First-principles data

Compound; Space group; System; Method; Binding energy Eb of one inserted B atom [eV]; Volume occupied by a single inserted B atom [Å3]; Change in total cell magnetisation on addition of one boron atom [Bohr magnetons]
Cu3SbTe4; I-42m; boron interstitial (B_i); r²SCAN+rVV10; -2.04; 8.2; 0.00